r2SCAN run on tetragonal La2Ir4CuP3 in P-4m2 finished: unscreened plasma energy of free electrons = 3.01 eV, least unscreened plasma energy over polarisations = 1.91 eV, lowest plasmon = 16.55 eV, sunlight absorbed by an opaque piece = 50 %, daylight through a 10 nm film = 23 %, width of hyperbolic range = 0.00 eV
r2SCAN run on monoclinic Mo2Zn2Al7 in C2/m finished: unscreened plasma energy of free electrons = 3.29 eV, least unscreened plasma energy over polarisations = 2.39 eV, lowest plasmon = 17.47 eV, sunlight absorbed by an opaque piece = 52 %, daylight through a 10 nm film = 21 %, width of hyperbolic range = 0.00 eV
r²SCAN+rVV10 run on cubic Cs4RbCa3Br12 in Im-3m finished: unscreened plasma energy of free electrons = 0.87 eV, lowest plasmon = 0.56 eV, interband onset = 6.00 eV, width of clear window above plasmon = 5.44 eV, sunlight absorbed by an opaque piece = 94 %, daylight through a 10 nm film = 99 %
r2SCAN run on orthorhombic Ca3Pd4In4 in Immm finished: unscreened plasma energy of free electrons = 4.39 eV, least unscreened plasma energy over polarisations = 4.03 eV, lowest plasmon = 10.97 eV, plasmonic quality −ε1/ε2 at 633 nm = 0.76, sunlight absorbed by an opaque piece = 34 %, daylight through a 10 nm film = 36 %
r2SCAN run on Y2Fe2Al in P4/mbm finished: unscreened plasma energy of free electrons = 3.58 eV, least unscreened plasma energy over polarisations = 3.34 eV, lowest plasmon = 13.72 eV, plasmonic quality −ε1/ε2 at 633 nm = 0.00, sunlight absorbed by an opaque piece = 41 %, daylight through a 10 nm film = 24 %
r2SCAN run on orthorhombic Sr2CuIn3 in Fmmm finished: unscreened plasma energy of free electrons = 3.92 eV, least unscreened plasma energy over polarisations = 3.50 eV, lowest plasmon = 10.82 eV, plasmonic quality −ε1/ε2 at 633 nm = 0.48, sunlight absorbed by an opaque piece = 39 %, daylight through a 10 nm film = 41 %
r2SCAN run on antiperovskite Ni3ZnC finished: unscreened plasma energy of free electrons = 3.68 eV, lowest plasmon = 16.33 eV, sunlight absorbed by an opaque piece = 45 %, daylight through a 10 nm film = 32 %, mean interband ε2 from 800 to 2500 nm = 33
r2SCAN run on Fe3AgN in Pm-3m finished: unscreened plasma energy of free electrons = 3.25 eV, sunlight absorbed by an opaque piece = 48 %, daylight through a 10 nm film = 29 %, mean interband ε2 from 800 to 2500 nm = 26
r2SCAN run on orthorhombic MgZnGa4 in Pmmm finished: unscreened plasma energy of free electrons = 9.92 eV, least unscreened plasma energy over polarisations = 9.36 eV, lowest plasmon = 13.30 eV, plasmonic quality −ε1/ε2 at 633 nm = 1.5, sunlight absorbed by an opaque piece = 12 %, daylight through a 10 nm film = 9 %
r2SCAN run on monoclinic ZrAuZn3 in P21/m finished: unscreened plasma energy of free electrons = 3.44 eV, least unscreened plasma energy over polarisations = 2.79 eV, lowest plasmon = 13.47 eV, plasmonic quality −ε1/ε2 at 633 nm = 0.11, sunlight absorbed by an opaque piece = 42 %, daylight through a 10 nm film = 27 %
r2SCAN run on tetragonal Hf4ZrC4 in I4/m finished: unscreened plasma energy of free electrons = 3.44 eV, least unscreened plasma energy over polarisations = 3.33 eV, lowest plasmon = 20.24 eV, sunlight absorbed by an opaque piece = 52 %, daylight through a 10 nm film = 28 %, width of hyperbolic range = 0.00 eV
r2SCAN run on tetragonal Sr2ZrIrO6 in I4/m finished: unscreened plasma energy of free electrons = 1.97 eV, least unscreened plasma energy over polarisations = 1.90 eV, lowest plasmon = 0.95 eV, width of clear window above plasmon = 1.94 eV, sunlight absorbed by an opaque piece = 81 %, daylight through a 10 nm film = 94 %
r2SCAN run on La8AuSn2 in C2/m finished: unscreened plasma energy of free electrons = 2.00 eV, least unscreened plasma energy over polarisations = 1.59 eV, lowest plasmon = 11.52 eV, plasmonic quality −ε1/ε2 at 633 nm = 0.29, sunlight absorbed by an opaque piece = 39 %, daylight through a 10 nm film = 26 %
r2SCAN run on monoclinic Ca2Rh3As2 in C2/m finished: unscreened plasma energy of free electrons = 3.25 eV, least unscreened plasma energy over polarisations = 1.97 eV, lowest plasmon = 15.79 eV, plasmonic quality −ε1/ε2 at 633 nm = 0.04, sunlight absorbed by an opaque piece = 46 %, daylight through a 10 nm film = 32 %
r2SCAN run on hexagonal Sc3NiCu2Al3 in P-62m finished: unscreened plasma energy of free electrons = 3.99 eV, least unscreened plasma energy over polarisations = 2.99 eV, lowest plasmon = 14.87 eV, plasmonic quality −ε1/ε2 at 633 nm = 0.02, sunlight absorbed by an opaque piece = 42 %, daylight through a 10 nm film = 24 %
r2SCAN run on Hf2CrCo3 in R-3m finished: unscreened plasma energy of free electrons = 3.43 eV, lowest plasmon = 18.01 eV, plasmonic quality −ε1/ε2 at 633 nm = 0.03, sunlight absorbed by an opaque piece = 39 %, daylight through a 10 nm film = 16 %, width of hyperbolic range = 0.00 eV
r2SCAN run on TaW2Mo in F-43m finished: unscreened plasma energy of free electrons = 7.07 eV, lowest plasmon = 15.36 eV, plasmonic quality −ε1/ε2 at 633 nm = 0.17, sunlight absorbed by an opaque piece = 36 %, daylight through a 10 nm film = 21 %, mean interband ε2 from 800 to 2500 nm = 35
r2SCAN run on SrW2Si2C in P4/mmm finished: unscreened plasma energy of free electrons = 3.68 eV, least unscreened plasma energy over polarisations = 2.33 eV, lowest plasmon = 17.49 eV, sunlight absorbed by an opaque piece = 49 %, daylight through a 10 nm film = 22 %, width of hyperbolic range = 0.00 eV
r2SCAN run on tetragonal Zr12AgIn3 in P4/mmm finished: unscreened plasma energy of free electrons = 3.09 eV, least unscreened plasma energy over polarisations = 3.00 eV, lowest plasmon = 15.75 eV, plasmonic quality −ε1/ε2 at 633 nm = 0.32, sunlight absorbed by an opaque piece = 37 %, daylight through a 10 nm film = 24 %
r2SCAN run on C14 ScFe2 finished: unscreened plasma energy of free electrons = 2.87 eV, least unscreened plasma energy over polarisations = 2.72 eV, lowest plasmon = 9.03 eV, sunlight absorbed by an opaque piece = 42 %, daylight through a 10 nm film = 21 %, width of hyperbolic range = 0.00 eV
r2SCAN run on orthorhombic BaCa2Zn2 in Cmmm finished: unscreened plasma energy of free electrons = 3.95 eV, least unscreened plasma energy over polarisations = 2.56 eV, lowest plasmon = 9.33 eV, plasmonic quality −ε1/ε2 at 633 nm = 0.83, sunlight absorbed by an opaque piece = 33 %, daylight through a 10 nm film = 47 %
r2SCAN run on trigonal MoPd2Au2 in P-3m1 finished: unscreened plasma energy of free electrons = 6.76 eV, least unscreened plasma energy over polarisations = 4.74 eV, lowest plasmon = 21.99 eV, plasmonic quality −ε1/ε2 at 633 nm = 0.43, sunlight absorbed by an opaque piece = 30 %, daylight through a 10 nm film = 21 %
r2SCAN run on orthorhombic AgAu4Ga in Imma finished: unscreened plasma energy of free electrons = 6.97 eV, least unscreened plasma energy over polarisations = 6.39 eV, plasmonic quality −ε1/ε2 at 633 nm = 2.2, sunlight absorbed by an opaque piece = 20 %, daylight through a 10 nm film = 39 %, width of hyperbolic range = 0.00 eV
r2SCAN run on TiAu4 in Immm finished: unscreened plasma energy of free electrons = 4.37 eV, least unscreened plasma energy over polarisations = 3.63 eV, lowest plasmon = 10.06 eV, sunlight absorbed by an opaque piece = 44 %, daylight through a 10 nm film = 20 %, width of hyperbolic range = 0.00 eV
r2SCAN run on tetragonal Sr2PdPt4Sb3 in P-4m2 finished: unscreened plasma energy of free electrons = 4.18 eV, least unscreened plasma energy over polarisations = 3.04 eV, lowest plasmon = 13.14 eV, plasmonic quality −ε1/ε2 at 633 nm = 0.04, sunlight absorbed by an opaque piece = 46 %, daylight through a 10 nm film = 34 %
r2SCAN run on NbPt12In3 in P4/mmm finished: unscreened plasma energy of free electrons = 2.88 eV, least unscreened plasma energy over polarisations = 2.67 eV, lowest plasmon = 23.21 eV, sunlight absorbed by an opaque piece = 38 %, daylight through a 10 nm film = 12 %, width of hyperbolic range = 0.00 eV
r2SCAN run on rhombohedral YNi2CuGa4 in R-3m finished: unscreened plasma energy of free electrons = 5.29 eV, least unscreened plasma energy over polarisations = 3.61 eV, lowest plasmon = 14.60 eV, plasmonic quality −ε1/ε2 at 633 nm = 0.12, sunlight absorbed by an opaque piece = 39 %, daylight through a 10 nm film = 36 %
r2SCAN run on Sc3As2 in Pnma finished: unscreened plasma energy of free electrons = 1.75 eV, least unscreened plasma energy over polarisations = 1.07 eV, lowest plasmon = 16.73 eV, sunlight absorbed by an opaque piece = 58 %, daylight through a 10 nm film = 46 %, width of hyperbolic range = 0.00 eV
r2SCAN run on hexagonal Zr2NbB6 in P6/mmm finished: unscreened plasma energy of free electrons = 6.56 eV, lowest plasmon = 21.39 eV, sunlight absorbed by an opaque piece = 40 %, daylight through a 10 nm film = 29 %, width of hyperbolic range = 0.00 eV, mean interband ε2 from 800 to 2500 nm = 22
r²SCAN+rVV10 run on orthorhombic Sr2BiSb2 in Immm finished: unscreened plasma energy of free electrons = 4.36 eV, least unscreened plasma energy over polarisations = 1.14 eV, lowest plasmon = 11.47 eV, sunlight absorbed by an opaque piece = 53 %, width of hyperbolic range = 0.51 eV
r2SCAN run on tetragonal TiRhPt2 in P4/mmm finished: unscreened plasma energy of free electrons = 4.59 eV, least unscreened plasma energy over polarisations = 4.47 eV, sunlight absorbed by an opaque piece = 38 %, daylight through a 10 nm film = 8 %, width of hyperbolic range = 0.00 eV, mean interband ε2 from 800 to 2500 nm = 31
r2SCAN run on LaAg8Ga4 in I4/mmm finished: unscreened plasma energy of free electrons = 5.01 eV, least unscreened plasma energy over polarisations = 4.50 eV, lowest plasmon = 10.11 eV, plasmonic quality −ε1/ε2 at 633 nm = 0.72, sunlight absorbed by an opaque piece = 30 %, daylight through a 10 nm film = 25 %